DFT results

Np3HfZr2N6 in C2/m by DFT-r2SCAN => product of resistivity and electron mean free path along the least favourable axis 36.6 ×10⁻¹⁶ Ω m²